crystal & space group & case & theory & remark & result \\
\hline
BaSeF & Cmce & temperature: 300 & r2SCAN & - & c-axis lattice thermal conductivity at 300 K from the Boltzmann transport equation with r2SCAN 1.84 W/(m K) \\
LiAc$_{2}$CoO$_{6}$ & I4/mmm & - & r2SCAN+U & - & average Bader volume per Li atom 2.7 Å^3; average Bader volume per Co atom 6.1 Å^3; average Bader volume per Ac atom 19.4 Å^3; average Bader volume per O atom 11.7 Å^3 \\
Tc$_{2}$ZnSi$_{3}$ & Amm2 & - & r2SCAN & - & net magnetic moment μ 0.0 Bohr magnetons per atom \\
C24H20Cd2Cl2N12O2 & P-1 & - & r2SCAN+rVV10 & - & Cd 4d orbital occupancy per atom 10; Cd 4d-band center vs. VBM (occupied states) -6.81 eV; C 2p orbital occupancy per atom 2.7; C 2p-band center vs. VBM (occupied states) -5.40 eV; O 2p orbital occupancy per atom 5.0; O 2p-band center vs. VBM (occupied states) -3.58 eV \\
NiSnF$_{6}$ & R$\bar{3}$ & at 300 K & r2SCAN+U & - & phonon frequency below which 50% of the heat is carried 63 cm-1; phonon frequency below which 90% of the heat is carried 134 cm-1 \\
a-Hf$_{33.33}$O$_{66.67}$ & - & Nb replacing Hf, mean over sites & HSE06 & this method missed its lab check; a learned potential made the glass & vertical defect level above E$_{v}$, charge state +1 to 0 4.79 eV; vertical defect level below E$_{c}$, charge state +1 to 0 0.83 eV; vertical defect level above E$_{v}$, charge state 0 to +1 2.60 eV; vertical defect level below E$_{c}$, charge state 0 to +1 3.02 eV; vertical defect level above E$_{v}$, charge state 0 to -1 5.44 eV; vertical defect level below E$_{c}$, charge state 0 to -1 0.17 eV \\
KSrSb & P4/nmm & - & HSE06 & - & density ρ 3.098 g/cm³; avg. NN distance r$_{NN}$ 3.370 Å; length of lattice vector a 5.630 Å; cell length c 8.403 Å; average distance from the Sr site to its 4 nearest neighbors 3.313 Å \\
AuOF & R-3 & self-trapped electron & r2SCAN & no self-trapped carrier was found & stabilisation energy of the self-trapped state 0.00 eV \\
Cu(HSeO$_{3}$)$_{2}$·2H$_{2}$O & P2$_{1}$/c & - & r2SCAN+U+rVV10 & - & net magnetic moment μ 0.0 Bohr magnetons per atom \\
BiGaS3 & P21/m & - & r2SCAN & - & calculated smallest direct gap 1.958 eV \\
SnGeS$_{3}$ & P2$_{1}$/c & two-dimensional structure, 1 layer & r2SCAN+rVV10 & doubtful: two programs disagree under rev-vdW-DF2 & hole eff. mass (directional harmonic avg.) 1.811 m₀ \\
La8Zn2Ge & C2/m & - & r2SCAN & - & heat of formation -0.3 eV/atom \\